First-principles data

formula	symmetry	functional	result
PdLi₂TeO₆	Pnn2	r2SCAN meta-GGA	EFG Vzz (Te) 3.82 ×10²¹ V/m²; (Vxx − Vyy)/Vzz at the Te site 0.40
Al₃PdNi₂Zr₃	P6̄2m	r2SCAN meta-GGA	EFG Vzz (Zr) 3.73 ×10²¹ V/m²; (Vxx − Vyy)/Vzz at the Zr site 0.45; unsigned quadrupole coupling constant (QCC) of Zr 15.9 MHz; highest Zr NQR frequency 4.59 MHz; EFG Vzz (Ni) 5.27 ×10²¹ V/m²; (Vxx − Vyy)/Vzz at the Ni site 0.00
AgZrB	Cmcm	r2SCAN meta-GGA	EFG Vzz (B) 0.43 ×10²¹ V/m²; (Vxx − Vyy)/Vzz at the B site 0.24; unsigned quadrupole coupling constant (QCC) of B 0.423 MHz; highest B NQR frequency 0.214 MHz
InKSiSe₃	P1̄	r2SCAN+rVV10	EFG Vzz (K) 0.87 ×10²¹ V/m²; (Vxx − Vyy)/Vzz at the K site 0.31; unsigned quadrupole coupling constant (QCC) of K 1.26 MHz; highest K NQR frequency 0.642 MHz; EFG Vzz (In) -8.31 ×10²¹ V/m²; (Vxx − Vyy)/Vzz at the In site 0.49
Mo₂Ca₂Sr₃BaO₁₂	R3m	r2SCAN meta-GGA	EFG Vzz (Ba) 1.10 ×10²¹ V/m²; (Vxx − Vyy)/Vzz at the Ba site 0.00; unsigned quadrupole coupling constant (QCC) of Ba 6.30 MHz; highest Ba NQR frequency 3.15 MHz
In₃RhSc₁₂	P4/mmm	r2SCAN meta-GGA	EFG Vzz (Rh) 11.3 ×10²¹ V/m²; (Vxx − Vyy)/Vzz at the Rh site 0.00
Ag₉La₂Ca	R3̄m	r2SCAN meta-GGA	EFG Vzz (Ca) 1.97 ×10²¹ V/m²; (Vxx − Vyy)/Vzz at the Ca site 0.00; unsigned quadrupole coupling constant (QCC) of Ca 1.95 MHz; highest Ca NQR frequency 0.417 MHz; EFG Vzz (La) -4.79 ×10²¹ V/m²; (Vxx − Vyy)/Vzz at the La site 0.00
IrTl₂KBr₈	P2/m	r2SCAN+rVV10	EFG Vzz (K) 1.30 ×10²¹ V/m²; (Vxx − Vyy)/Vzz at the K site 0.55; unsigned quadrupole coupling constant (QCC) of K 1.89 MHz; highest K NQR frequency 0.993 MHz; EFG Vzz (Tl) 7.04 ×10²¹ V/m²; (Vxx − Vyy)/Vzz at the Tl site 0.76